| crystal | space group | theory | result |
|---|---|---|---|
| SmNb17O44 | #82 | r²SCAN | cell volume 1715 Å³; number of atoms in the cell 124 |
| Al2InGa3As2N4 | #1 | PBEsol | cell volume V 176.6 Å³; number of formula units Z 1 |
| beta-MgMoO4 | - | PBEsol | volume of the conventional unit cell 642.0 Å³; number of formula units Z 8; volume per atom 13.37 Å³ |
| CdHgSSe | #160 | Stillinger-Weber (force field) | volume of the conventional unit cell (hexagonal axes) 317.2 Å³; number of atoms in the cell 12 |
| Ti3SnC | #221 | rSCAN | volume of the unit cell 75.54 Å³; number of formula units Z 1 |
| HfZr3O8 | #1 | MACE-MPA-0 (machine-learned potential) | unit-cell volume 140.2 Å³; number of formula units Z 1; volume per atom 11.68 Å³ |
| KPmF4 | P4/mmm | r²SCAN | cell volume V 96.60 Å³; number of formula units Z 1 |
| Ca2CrOsO6 | #11 | r²SCAN | volume of the conventional unit cell 222.8 Å³; number of formula units Z 2; volume per atom 11.14 Å³ |
| TiP | #225 | r²SCAN | volume of the conventional unit cell 123.7 Å³; number of atoms in the cell 8 |
| In4SiGeS2Te4 | Amm2 | PBEsol | cell volume V 615.6 Å³; number of formula units Z 2 |
| ZrFe3Co2 | #44 | r2SCAN+rVV10 | cell volume V (12 atoms) 157.1 Å³ |
| Lu2TiO5 | #62 | HSE06 | cell volume V (Z = 4) 411.2 Å³ |
| MgAl2As2Te2 | #164 | r2SCAN+rVV10 | conventional cell volume (Z = 1) 183.6 Å³ |
| AgCuHgSiTe4 | #82 | HSEsol | unit cell volume 459.4 Å³; number of formula units Z 2; volume per atom 28.71 Å³ |
| ScCu2O4 | #88 | MACE-MPA-0 (machine-learned potential) | unit cell volume 285.0 Å³; number of formula units Z 4 |
| Si2Se3 | R-3 | optB86b-vdW | volume of the conventional unit cell (hexagonal axes) 786.3 Å³; number of formula units Z 6 |
| TaRu4Al3 | #123 | HSE06 | volume of the unit cell 110.0 Å³; number of atoms in the cell 8 |
| K2NiF6 | #225 | PET-MAD-S 1.6 (machine-learned potential) | unit cell volume 523.5 Å³; number of formula units Z 4 |
| ZrNi2Sb | #194 | PBEsol | unit cell volume 124.0 Å³; number of formula units Z 2 |
| SrCaCu2O4 | P4/mmm | PBE | conventional cell volume 104.3 Å³; number of formula units Z 1 |
| MgIn3O | Pm-3m | r²SCAN | unit-cell volume (Z = 1) 110.9 Å³ |
| Nb5Si3 | #140 | RPBE | unit cell volume (32 atoms) 527.0 Å³ |
| In3B3N4As2 | #38 | SCAN+rVV10 | cell volume V 397.8 Å³; number of formula units Z 2 |
| ZrPo3 | #11 | r2SCAN+D4 | volume of the conventional unit cell (8 atoms) 261.6 Å³ |